DFT results

GaAl₂InO₆ (R3) was studied in PBE, where its unit-cell volume (hexagonal axes) equals 303.8 Å³, its number of formula units Z equals 3 and its volume per atom equals 10.13 Å³.
Nd₈CaS₉F₈ (Amm2) was studied in r²SCAN, where its unit-cell volume (52 atoms) equals 977.1 Å³ and its volume per atom equals 18.79 Å³.
Within HSE06, ZnMo₂ (P3̄m1) is found to have a unit-cell volume (Z = 1) of 45.10 Å³ and a volume per atom of 15.03 Å³.
Zr₄Si₇Ge (Cm) was studied in PET-MAD-S 1.6 (machine-learned potential), where its unit-cell volume equals 407.0 Å³ and its number of formula units Z equals 2.
Ta₂BC (Cmcm) was studied in r²SCAN, where its unit-cell volume equals 181.1 Å³ and its number of atoms in the cell equals 16.
Within HSE12+SOC, ZnMgBa₂Ge₂ (P4̄m2) is found to have a unit-cell volume (6 atoms) of 165.9 Å³ and a volume per atom of 27.64 Å³.
Within HSE06, V₈Hf₃BaO₂₄ (P1̄) is found to have a unit-cell volume (Z = 1) of 526.7 Å³.
Within PBEsol, NaSnS2 (Fd-3m) is found to have a unit-cell volume of 1373 Å³, a number of atoms in the cell of 64 and a volume per atom of 21.46 Å³.
Within SevenNet-l3i5 (machine-learned potential), InAuMnZr (P4mm) (remark: doubtful: it relaxed to a cell whose proportions differ from the given one's by over 8%) is found to have a unit-cell volume (Z = 1) of 74.24 Å³.
Within PBEsol, Hg₄SSe₃ (P3m1) (remark: doubtful: two programs disagree under PBEsol) is found to have a unit-cell volume (8 atoms) of 223.7 Å³ and a volume per atom of 27.96 Å³.
Within r²SCAN, AgCd₃ (Cmmm) is found to have a unit-cell volume of 159.8 Å³, a number of atoms in the cell of 8 and a volume per atom of 19.97 Å³.
RbIn4I5 (I4/m) was studied in r2SCAN+rVV10, where its unit-cell volume (20 atoms) equals 848.0 Å³ and its volume per atom equals 42.40 Å³.
Al₆Fe₅ (Immm) was studied in r²SCAN, where its unit-cell volume (22 atoms) equals 291.9 Å³.
SiGe₃ (P4̄m2) was studied in PET-OMat-S (machine-learned potential), where its unit-cell volume equals 91.49 Å³ and its number of atoms in the cell equals 4.
Within r²SCAN, AlKSe₂ (I4/mcm) is found to have a unit-cell volume (Z = 4) of 419.0 Å³ and a volume per atom of 26.19 Å³.
BaPd2Zn3 (P6/mmm) was studied in r²SCAN, where its unit-cell volume (Z = 1) equals 117.3 Å³.
Zn₃MgO₄ (Pc) was studied in PET-OMat-S (machine-learned potential), where its unit-cell volume (16 atoms) equals 197.7 Å³.
NiPdCs₄Sb₄ (C2/m) was studied in PBEsol, where its unit-cell volume (Z = 2) equals 739.2 Å³.
SnIBr (tin(II) bromide iodide) (Pnma) was studied in r2SCAN+rVV10, where its unit-cell volume (12 atoms) equals 410.0 Å³ and its volume per atom equals 34.17 Å³.
Ti2TaV3C4 (P-3m1) was studied in HSE06, where its unit-cell volume equals 114.9 Å³, its number of formula units Z equals 1 and its volume per atom equals 11.49 Å³.
Within GAM, Zr2Zn3Al3 (Pmmm) is found to have a unit-cell volume of 134.2 Å³ and a number of atoms in the cell of 8.
Within r²SCAN, CdHgSeTe (R3m) is found to have a unit-cell volume (hexagonal axes, 12 atoms) of 388.6 Å³.
Cs₂TeCl₄IBr (I4mm) was studied in r²SCAN, where its unit-cell volume (Z = 2) equals 654.2 Å³.
Within r²SCAN, Al₂GaP₂Sb (Imm2) is found to have a unit-cell volume (Z = 2) of 277.1 Å³.